First-principles data

BaF2(111) grown on Cs2TeCl6(111); r²SCAN+rVV10; work of separation: 0.286 J/m²; shortest distance across: 2.80 Å; interface dipole: 0.256 eV
Bi2OS2(001) grown on HfSiO4(100); r²SCAN+rVV10; work of separation: 0.533 J/m²; shortest distance across: 2.74 Å; interface dipole: -0.273 eV
Zn2V2O7(110) grown on MgCN2(11-20); r²SCAN+rVV10; work of separation: 1.20 J/m²; shortest distance across: 1.96 Å; interface dipole: 0.758 eV
TbZn(110) grown on SrBi2O4(100); r²SCAN+rVV10 (remark: this method failed a lab check: work of separation); work of separation: 1.22 J/m²
CuPd(110)/NbSi2(0001) (C40 type) interface; r²SCAN+rVV10 (remark: this method failed its lab check); work of separation: 4.13 J/m²; work of adhesion (at most twice the metal's surface energy): 3.90 J/m²; contact angle: 0 degrees
Ti2AlN(0001) grown on TbZn(111); r²SCAN+rVV10; work of separation: 3.49 J/m²; shortest distance across: 2.69 Å; contact potential: 1.08 eV
CsBr(110) grown on GdInO3(10-10); r²SCAN+rVV10; work of separation: 0.60 J/m²; shortest distance across: 2.90 Å; interface dipole: -0.35 eV
I41/a SrZnF4(001) on Pm-3m KMgF3(100); r²SCAN+rVV10; work of separation: 1.06 J/m²; shortest distance across: 2.01 Å; interface dipole: -0.540 eV
TiRe(110) grown on body-centered cubic W(110); r²SCAN+rVV10; work of separation: 7.39 J/m²; shortest distance across: 2.64 Å; contact potential: -0.218 eV
Fm-3m Pb(110) on C2/m GaTe(20-1); r²SCAN+rVV10 (remark: this method failed a lab check: work of separation); work of separation: 0.28 J/m²
SnSe(111) (Cmcm) grown on trigonal Pr2O3(01-11); r²SCAN+rVV10; work of separation: 0.706 J/m²; shortest distance across: 2.13 Å; interface dipole: 0.955 eV
Rh(111)/C-ended WC(0001) (tungsten carbide type) interface; r²SCAN+rVV10 (remark: this method failed its lab check); work of separation: 5.83 J/m²; work of adhesion (at most twice the metal's surface energy): 5.34 J/m²; contact angle: 0 degrees